Calculated properties

| crystal | space group | system | theory | remark | result |
|---|---|---|---|---|---|
| NbPd$_{3}$(112)/Cu(110) junction, lattice match 4 | - | - | r²SCAN+rVV10 | - | work of separation 3.56 J/m²; shortest distance across 2.48 Å; contact potential 0.366 eV |
| G-type lanthanum disilicate | - | absolute temperature 300 K | r²SCAN | - | lattice thermal conductivity 1.4 W/(m K); isotopically pure lattice thermal conductivity 1.4 W/(m K); lattice thermal conductivity in 100 nm grains 1.2 W/(m K); lattice thermal diffusivity 0.71 mm²/s; isochoric heat capacity 2.03 MJ/(m³ K); heat capacity weighted anharmonic linewidth percent of frequency 3.1 |
| B2 lanthanum arsenide (111) surface | - | - | r²SCAN+rVV10 | perhaps lowered by a distortion | surface energy 0.82 J/m² |
| tetragonal double perovskite Sr$_{2}$CaWO$_{6}$ | - | - | r²SCAN | - | distance to the next valence band 0.00 eV |
| AgIn$_{2}$F$_{7}$ | R$\bar{3}$m, rhombohedral | - | r²SCAN | - | bulk over shear modulus 4.02; longitudinal sound speed 4.57 km/s; transverse sound speed 1.98 km/s; mean sound speed 2.23 km/s; Debye temperature 281 K; minimum lattice thermal conductivity 0.85 W/(m K) |
| LaCrAl$_{11}$ | C2/m, monoclinic | - | r²SCAN | - | bulk modulus 84 GPa |
| K$_{2}$IrAgH$_{6}$ | P$\bar{3}$m1, trigonal | - | r²SCAN | - | electrons per atom (filled shells, K 3p) 6.0; band centre from the valence band top (filled shells, K 3p) -12.87 eV; electrons per atom (filled shells, Ir 5d) 8.1; band centre from the valence band top (filled shells, Ir 5d) -1.48 eV; electrons per atom (filled shells, Ag 4d) 9.9; band centre from the valence band top (filled shells, Ag 4d) -2.43 eV |
| AgPd$_{2}$F$_{6}$ | P4$_{2}$/mnm, tetragonal | - | r²SCAN | - | energy above hull 42 meV/atom; cohesive energy 3.20 eV/atom; density 5.63 g/cm³ |
| Hg$_{3}$InAsSCl$_{4}$ | P6$_{3}$mc, hexagonal | - | r²SCAN+rVV10 | - | volume 27.6 Å³ per atom |
| Rb$_{2}$NaHoF$_{6}$ | I4/m, tetragonal | - | r²SCAN | - | mean Bader basin volume (Rb) 25.4 Å³; mean Bader basin volume (Na) 7.8 Å³; mean Bader basin volume (Ho) 12.6 Å³; mean Bader basin volume (F) 16.5 Å³ |
| Ba$_{3}$NdInS$_{6}$ | R$\bar{3}$c, rhombohedral | - | r²SCAN+rVV10 | - | formation energy -2.13 eV per atom |
| CsTl(SeH)$_{2}$ | I4/m, tetragonal | - | r²SCAN+rVV10 | - | electron density of states mass 0.29 m_e; effective density of conduction states at 300 K 3.8e+18 per cm³; distance to the next conduction band 1.00 eV; hole mass 1.3 m_e; hole density of states mass 1.5 m_e; effective density of valence states at 300 K 4.5e+19 per cm³ |
| Pd2PtIn | Pmmn | - | r²SCAN | - | formation energy -0.45 eV per atom |
| TiBi (0001) surface | P6$_{3}$/mmc, hexagonal | a half-occupied layer of Bi termination above Ti | r²SCAN | - | outer atoms move out from slab middle (Bi) 0.18 Å |
| PdNiF$_{6}$ | R$\bar{3}$, rhombohedral | [0001], [11$\bar{2}$0] shear strain component = +0.75% | GGA-PBEsol | - | lowest optical phonon at the zone centre (negative if imaginary) 151.4 cm⁻¹ |
| Fe3Ge | I4/mmm | - | r²SCAN | - | field gradient Vzz (Ge) 0.57 ×10²¹ V/m²; field gradient's asymmetry (Ge) 0.00; quadrupole coupling size (Ge) 2.72 MHz; highest NQR line (Ge) 0.454 MHz |